r²SCAN gives CaCu2Se4Si in I222 a cell volume V of 353.8 Å³ and a number of formula units Z of 2.